When a Se vacancy in Cu$_2$B$_2$SeS$_3$ (C2, #5) is calculated with r²SCAN with HSE06 band edges, the zero-phonon line energy E$_{ZPL}$ for capture of a hole by the defect with charge -1 is 1.37 eV, the structural relaxation energy after a defect of charge -1 captures a hole is 0.20 eV, the mean energy of the phonons coupled to hole capture by a centre of charge -1 is 48 meV, the Huang–Rhys factor S (lower bound, hole capture, q = -1) is 4.1, the ΔE$_b$ (classical, nonradiative hole capture, q = -1) is 1.74 eV and the PL band maximum ħω_max for radiative capture of a VBM hole in charge state -1 is 1.17 eV.

When Sc vacancy in BiScO4 (Cmmm) is calculated with r²SCAN with HSE06 band edges, the zero-phonon line energy E$_{ZPL}$ for capture of a hole by the defect with charge +1 is 0.90 eV, the structural relaxation energy after a defect of charge +1 captures a hole is 0.56 eV, the mean energy of the phonons coupled to hole capture by a centre of charge +1 is 45 meV, the Huang–Rhys factor S (lower bound, hole capture, q = +1) is 12.5 and the ΔE$_b$ (classical, nonradiative hole capture, q = +1) is 0.05 eV.

When Lu-site Zr in WLu$_6$O$_{12}$ (R-3, #148) is calculated with r²SCAN with HSE06 band edges (remark: further charges may be stable), the zero-phonon line energy E$_{ZPL}$ for capture of a hole by the defect with charge 0 is 3.22 eV, the structural relaxation energy after a defect of charge 0 captures a hole is 0.94 eV, the mean energy of the phonons coupled to hole capture by a centre of charge 0 is 69 meV, the Huang–Rhys factor S (lower bound, hole capture, q = 0) is 13.7, the ΔE$_b$ (classical, nonradiative hole capture, q = 0) is 1.37 eV and the PL band maximum ħω_max for radiative capture of a VBM hole in charge state 0 is 2.27 eV.

We ran r²SCAN with HSE06 band edges on O-site N in SnIn$_2$O$_5$ (Cmcm, #63) (on the 4c site with fractional coordinates (0, 0.75, 0.25)) and found that its zero-phonon line energy E$_{ZPL}$ for capture of a hole by the defect with charge -1 is 1.66 eV, its structural relaxation energy after a defect of charge -1 captures a hole is 0.64 eV, its mean energy of the phonons coupled to hole capture by a centre of charge -1 is 47 meV, its Huang–Rhys factor S (lower bound, hole capture, q = -1) is 13.6, its ΔE$_b$ (classical, nonradiative hole capture, q = -1) is 0.40 eV and its PL band maximum ħω_max for radiative capture of a VBM hole in charge state -1 is 1.02 eV.

When S-site F in Li$_3$BS$_3$ (lithium orthothioborate) (Pnma, #62) (on the 4c site with fractional coordinates (0.3, 0.25, 0.16)) is calculated with r²SCAN with HSE06 band edges, the zero-phonon line energy E$_{ZPL}$ for capture of a hole by the defect with charge 0 is 2.71 eV, the structural relaxation energy after a defect of charge 0 captures a hole is 1.92 eV, the mean energy of the phonons coupled to hole capture by a centre of charge 0 is 61 meV and the ΔE$_b$ (classical, nonradiative hole capture, q = 0) is 0.08 eV.

When a S vacancy in SnInNaS$_4$ (I-4, #82) is calculated with r²SCAN+rVV10 with HSE06 band edges, the zero-phonon line energy E$_{ZPL}$ for capture of a hole by the defect with charge +1 is 1.62 eV, the structural relaxation energy after a defect of charge +1 captures a hole is 0.79 eV, the mean energy of the phonons coupled to hole capture by a centre of charge +1 is 23 meV, the ΔE$_b$ (classical, nonradiative hole capture, q = +1) is 0.21 eV, the PL band maximum ħω_max for radiative capture of a VBM hole in charge state +1 is 0.82 eV and the emission bandwidth at 300 K for hole capture by a center of charge +1 is 0.49 eV.

When Mg-site Al in corundum-type Ta$_2$Mg$_4$O$_9$ (4d position, fractional coordinates 1/3, 2/3, 0.31) is calculated with DFT-HSE06 (remark: further charges may be stable), the zero-phonon line energy E$_{ZPL}$ for capture of a hole by the defect with charge 0 is 5.35 eV, the structural relaxation energy after a defect of charge 0 captures a hole is 1.28 eV, the mean energy of the phonons coupled to hole capture by a centre of charge 0 is 73 meV, the Huang–Rhys factor S (lower bound, hole capture, q = 0) is 17.6, the ΔE$_b$ (classical, nonradiative hole capture, q = 0) is 3.25 eV and the PL band maximum ħω_max for radiative capture of a VBM hole in charge state 0 is 4.08 eV.

When Ge-site N in Al$_2$GeSe (I-42d, #122) is calculated with r²SCAN with HSE06 band edges, the zero-phonon line energy E$_{ZPL}$ for capture of a hole by the defect with charge -1 is 0.94 eV, the structural relaxation energy after a defect of charge -1 captures a hole is 0.43 eV, the mean energy of the phonons coupled to hole capture by a centre of charge -1 is 24 meV, the ΔE$_b$ (classical, nonradiative hole capture, q = -1) is 0.15 eV, the PL band maximum ħω_max for radiative capture of a VBM hole in charge state -1 is 0.51 eV and the emission bandwidth at 300 K for hole capture by a center of charge -1 is 0.36 eV.

We ran r²SCAN+rVV10 with HSE06 band edges on a Se antisite on the As site in As$_2$Se$_3$ (arsenic triselenide) (Pnma, #62) (on the 4c site with fractional coordinates (0.37, 0.25, 0.96)) (remark: The perfect crystal gains by a distortion that a defect or a carrier set off in another calculation, so it is probably unstable at 0 K, and these numbers are for the undistorted form) and found that its zero-phonon transition energy for electron capture by the q = 0 defect is 0.74 eV, its Franck-Condon shift d$_{FC}$ for capture of an electron by a center of charge 0 is 0.50 eV, its average phonon energy for electron capture in charge state 0 is 18 meV, its lower bound to the Huang-Rhys S factor for electron capture at a centre in charge state 0 is 28.2 and its classical NMP barrier (e⁻ capture, initial charge state 0) is 0.03 eV.

When interstitial Ni in 2H-barium nickelate is calculated with r²SCAN with HSE06 band edges, the zero-phonon line energy E$_{ZPL}$ for capture of a hole by the defect with charge +1 is 1.95 eV, the structural relaxation energy after a defect of charge +1 captures a hole is 0.47 eV, the mean energy of the phonons coupled to hole capture by a centre of charge +1 is 56 meV, the Huang–Rhys factor S (lower bound, hole capture, q = +1) is 8.4, the ΔE$_b$ (classical, nonradiative hole capture, q = +1) is 1.18 eV and the PL band maximum ħω_max for radiative capture of a VBM hole in charge state +1 is 1.49 eV.

We ran r²SCAN with HSE06 band edges on Ba-site K in double perovskite YBa$_2$SbO$_6$ (remark: further charges may be stable) and found that its zero-phonon transition energy for electron capture by the q = 0 defect is 5.12 eV, its Franck-Condon shift d$_{FC}$ for capture of an electron by a center of charge 0 is 1.02 eV, its average phonon energy for electron capture in charge state 0 is 51 meV, its lower bound to the Huang-Rhys S factor for electron capture at a centre in charge state 0 is 20.1, its classical NMP barrier (e⁻ capture, initial charge state 0) is 4.12 eV and its E$_{em}$ (radiative e⁻ capture, initial charge 0) is 4.10 eV.

We ran r²SCAN with HSE06 band edges on Ca on Sb's site in PbSb2O6-type CaSb2O6 (P-31m) and found that its zero-phonon transition energy for electron capture by the q = -2 defect is 1.46 eV, its Franck-Condon shift d$_{FC}$ for capture of an electron by a center of charge -2 is 1.10 eV, its average phonon energy for electron capture in charge state -2 is 52 meV, its lower bound to the Huang-Rhys S factor for electron capture at a centre in charge state -2 is 21.0 and its classical NMP barrier (e⁻ capture, initial charge state -2) is 0.03 eV.

We ran r²SCAN with HSE06 band edges on interstitial Li in NbLi$_7$O$_6$ (R3, #146) (remark: further charges may be stable; The perfect crystal gains by a distortion that a defect or a carrier set off in another calculation, so it is probably unstable at 0 K, and these numbers are for the undistorted form) and found that its zero-phonon line energy E$_{ZPL}$ for capture of a hole by the defect with charge 0 is 4.03 eV, its structural relaxation energy after a defect of charge 0 captures a hole is 1.07 eV, its mean energy of the phonons coupled to hole capture by a centre of charge 0 is 85 meV, its Huang–Rhys factor S (lower bound, hole capture, q = 0) is 12.7, its ΔE$_b$ (classical, nonradiative hole capture, q = 0) is 2.03 eV and its PL band maximum ħω_max for radiative capture of a VBM hole in charge state 0 is 2.95 eV.

When interstitial Sn in cubic perovskite barium stannate is calculated with DD-RSH-CAM (remark: further charges may be stable), the zero-phonon line energy E$_{ZPL}$ for capture of a hole by the defect with charge +3 is 2.50 eV, the structural relaxation energy after a defect of charge +3 captures a hole is 1.24 eV, the mean energy of the phonons coupled to hole capture by a centre of charge +3 is 56 meV, the ΔE$_b$ (classical, nonradiative hole capture, q = +3) is 0.32 eV, the PL band maximum ħω_max for radiative capture of a VBM hole in charge state +3 is 1.26 eV and the emission bandwidth at 300 K for hole capture by a center of charge +3 is 0.69 eV.

When a substitutional lanthanum impurity at the barium site in Ba(NO3)Cl (Pnma, no. 62) is calculated with r²SCAN with HSE06 band edges, the zero-phonon line energy E$_{ZPL}$ for capture of a hole by the defect with charge 0 is 3.75 eV, the structural relaxation energy after a defect of charge 0 captures a hole is 2.04 eV, the mean energy of the phonons coupled to hole capture by a centre of charge 0 is 76 meV, the PL band maximum ħω_max for radiative capture of a VBM hole in charge state 0 is 1.71 eV and the emission bandwidth at 300 K for hole capture by a center of charge 0 is 0.98 eV.

We ran r²SCAN with HSE06 band edges on Ga-site Fe in monoclinic gallium(III) selenide (site 4a: 0.03 0.25 0.5) and found that its zero-phonon line energy E$_{ZPL}$ for capture of a hole by the defect with charge -1 is 1.07 eV, its structural relaxation energy after a defect of charge -1 captures a hole is 0.19 eV, its mean energy of the phonons coupled to hole capture by a centre of charge -1 is 25 meV, its Huang–Rhys factor S (lower bound, hole capture, q = -1) is 7.4, its ΔE$_b$ (classical, nonradiative hole capture, q = -1) is 1.03 eV and its PL band maximum ħω_max for radiative capture of a VBM hole in charge state -1 is 0.88 eV.